First-principles data

| crystal | symmetry | theory | HSE06 direct–fundamental gap difference including SOC [eV] | decrease in the HSE06 bandgap on including SOC [eV] |
|---|---|---|---|---|
| trithorium tetranitride | R-3m | HSE06 with spin-orbit coupling | 0.50 | 0.11 |